Calculated properties

cubic SnPtBa (P213, #198) by PBEsol with spin–orbit coupling => plasma energy ħω_p 2.1 eV, vF,rms 0.48 ×10⁶ m/s, logarithmic average phonon frequency ω_log 7.7 meV, α²F(ω)/ω-weighted RMS phonon energy 10 meV, product λ⟨ω²⟩ of electron-phonon coupling strength and mean-square phonon energy 19 meV², λ-weighted median phonon energy 8.1 meV
hexagonal ordered HfAs0.5P0.5 (P63/mmc, #194) by DFT (r2SCAN) => plasma energy ħω_p along a 3.4 eV, Drude plasma energy ħω_p in the c direction 2.5 eV